Simulation summary

Sr2AgAu4Ga3 (P-4m2) by DFT (r2SCAN) -> distance to the convex hull 23 meV/atom, cohesive energy 3.44 eV per atom, D(EF) 0.40 per eV per atom, unenhanced Sommerfeld coefficient γ 9.5 mJ/(mol K²), mass density 9.74 g/cc, formation enthalpy with spin-orbit coupling -0.587 eV per atom